MACE-MPA-0 (machine-learned potential) predicts that KBaHfNbO6 (F-43m) has a unit cell volume (40 atoms) of 565.7 Å³.

r2SCAN+U+rVV10 predicts that NaMn(OH)4 (P-1) has a unit cell volume (10 atoms) of 89.50 Å³.

r2SCAN meta-GGA gives Ca2Ir2Ge (Immm) a unit cell volume of 203.9 Å³, a number of formula units Z of 2 and a volume per atom of 20.39 Å³.

r2SCAN meta-GGA gives LiAgGa2S4 (I-42m) a unit cell volume of 329.5 Å³ and a number of formula units Z of 2.

DFT (PBE) predicts that YBiTe (P4/nmm) has a volume of the unit cell (6 atoms) of 181.2 Å³.

DFT (PBEsol) predicts that Ti4AlC2Sn (P-6m2) has a unit cell volume of 112.7 Å³ and a number of atoms in the cell of 8.

DFT (PBEsol) predicts that Cu2CdTiS4 (I-42m) has a cell volume V (Z = 2) of 312.0 Å³.

PET-OMat-S (machine-learned potential) gives BaSr2CaSeS3 (Pm) a volume of the unit cell (8 atoms) of 233.4 Å³ and a volume per atom of 29.17 Å³.

r2SCAN meta-GGA predicts that ScOsO4 (P2/c) has a volume of the conventional unit cell of 136.4 Å³ and a number of formula units Z of 2.

DFT-LDA predicts that YScO4 (Cm) has a volume of the conventional unit cell of 134.2 Å³ and a number of formula units Z of 2.

SevenNet-l3i5 (machine-learned potential) gives SrSnF4 (R-3m) a cell volume (hexagonal axes) of 302.6 Å³ and a number of atoms in the cell of 18.

PET-MAD-S 1.6 (machine-learned potential) gives In4S3 (R-3m) a cell volume V (hexagonal axes, Z = 3) of 503.7 Å³.

HSE12s predicts that NbTiSb (P4/nmm) has a unit cell volume of 111.7 Å³ and a number of formula units Z of 2.

PET-MAD-S 1.6 (machine-learned potential) gives Zr2AuZn (P4/mmm) a conventional cell volume of 76.17 Å³ and a number of atoms in the cell of 4.

optB86b-vdW gives Ti (Fm-3m) a volume of the conventional unit cell (4 atoms) of 67.53 Å³.

r2SCAN+U gives CuNi2CrO6 (P1) a volume of the conventional unit cell of 852.0 Å³, a number of formula units Z of 8 and a volume per atom of 10.65 Å³.